Simulation summary

- FrGdHgS3 (Cmcm): r2SCAN+rVV10 volume of the unit cell 698.2 Å³, number of formula units Z 4
- K3Sm2AcSe6 (C2/m, No. 12): r2SCAN+rVV10 conventional cell volume 746.2 Å³, number of formula units Z 2, volume per atom 31.09 Å³
- K2CdNp3O12 (P-1, No. 2): r2SCAN+U unit-cell volume 339.7 Å³, number of formula units Z 1, volume per atom 18.87 Å³
- NaCa2P (R-3m, No. 166): hybrid DFT (HSE06) cell volume V (hexagonal axes) 436.2 Å³, number of atoms in the cell 12
- InAlO3 (R32, No. 155): MACE-MPA-0 (machine-learned potential) volume of the unit cell (hexagonal axes) 325.4 Å³, number of formula units Z 6
- TiVW2N2 (C222_1, No. 20): DFT-PBE cell volume 280.0 Å³, number of formula units Z 4, volume per atom 11.67 Å³
- CaAl2Se4 (I422, No. 97): DFT-PBEsol unit cell volume 341.0 Å³, number of formula units Z 2, volume per atom 24.36 Å³
- CaMg2Ag3 (P4/mmm, No. 123): hybrid DFT (HSE06) cell volume V 125.4 Å³, number of formula units Z 1
- AgAsF6 (P-31c, No. 163): DFT (r2SCAN) cell volume 225.0 Å³, number of formula units Z 2, volume per atom 14.06 Å³
- beta-Sn (I41/amd): PET-OMat-S (machine-learned potential) unit cell volume 113.9 Å³, number of atoms in the cell 4
- ScAl3N4 (R3m, No. 160): vdW-DF unit cell volume (hexagonal axes) 284.5 Å³, number of formula units Z 3, volume per atom 11.85 Å³
- LaGdI6 (R3, No. 146): DFT (r2SCAN) unit-cell volume (hexagonal axes, 24 atoms) 1176 Å³
- Mo2SSeTe2 (Cm): HSE06+D3 unit cell volume 262.9 Å³, number of formula units Z 2, volume per atom 21.91 Å³
- D024 HfPd3 (P6_3/mmc, No. 194): DFT-PBEsol unit-cell volume 247.7 Å³, number of formula units Z 4
- MoReS2Te2 (Imm2, No. 44): PET-OMat-S (machine-learned potential) unit cell volume 532.8 Å³, number of atoms in the cell 24, volume per atom 22.20 Å³
- Bi3O2S2Cl (I4mm): r2SCAN+rVV10 conventional cell volume (Z = 2) 333.6 Å³
- BaMgPtO3 (C2/m): r2SCAN+rVV10 unit cell volume (24 atoms) 349.2 Å³
- VC (P-6m2): PET-OMat-S (machine-learned potential) volume of the conventional unit cell 18.39 Å³, number of atoms in the cell 2
- BaZrSe3 (P-1): r2SCAN+rVV10 unit-cell volume 592.4 Å³, number of formula units Z 4
- CrGeTe6 (C2/m, No. 12): r2SCAN+rVV10 unit cell volume (Z = 4) 949.1 Å³
- Ta2TiNb12 (I4/m, No. 87): DFT-PBEsol volume of the conventional unit cell (30 atoms) 523.5 Å³, volume per atom 17.45 Å³
- GaPO4 (C222_1, No. 20): DFT-PBEsol unit cell volume 342.3 Å³, number of formula units Z 4
- wolframite InTaO4: CHGNet 0.3.0+D3(BJ) (machine-learned potential) conventional cell volume 147.6 Å³, number of atoms in the cell 12
- Si3Ge5 (P3m1, No. 156): PET-OMat-S (machine-learned potential) unit cell volume 179.3 Å³, number of formula units Z 1, volume per atom 22.41 Å³
- Sr(NO3)2 (Pa-3, No. 205): rev-vdW-DF2 unit cell volume (Z = 4) 469.1 Å³
- ordered W0.375Mo0.625 (Pmm2, No. 25): DFT (r2SCAN) volume of the unit cell (8 atoms) 125.9 Å³, volume per atom 15.74 Å³
- Sc2TaNbGe2 (P-4m2): LAK unit cell volume 117.4 Å³, number of formula units Z 1
- BiSbOSeS (P4/nmm, No. 129): r2SCAN+rVV10 volume of the conventional unit cell (10 atoms) 221.5 Å³, volume per atom 22.15 Å³
- ordered Cd0.6Mg0.4Se (Imm2, No. 44): hybrid DFT (HSE06) volume of the unit cell 557.4 Å³, number of atoms in the cell 20
- ordered Pt2Si0.5Ge0.5 (Imma, No. 74): DFT (r2SCAN) conventional cell volume (24 atoms) 371.2 Å³, volume per atom 15.47 Å³
- Sr2SbTaO6 (I4/m): DFT-PBE volume of the conventional unit cell (Z = 2) 294.3 Å³
- C8H6N2O2S4 (P-1, No. 2): r2SCAN+D3(BJ) volume of the unit cell (Z = 1) 268.8 Å³